Simulation summary

Ba2Ca2SbTe2Cl [I4/mmm, No. 139] was studied in PET-MAD-S 1.6 (machine-learned potential), where its conventional cell volume equals 604.6 Å³ and its number of atoms in the cell equals 16.
Within HSE06, TaPd4 [I4/m] is found to have a unit cell volume of 151.6 Å³, a number of formula units Z of 2 and a volume per atom of 15.16 Å³.
Sn2ZrS4Te2 [P3m1, No. 156] was studied in rVV10, where its conventional cell volume (Z = 1) equals 237.2 Å³.
Within PBEsol, lithium chromium oxide (Li2CrO2) [P-3m1, No. 164] is found to have a volume of the unit cell (5 atoms) of 44.51 Å³.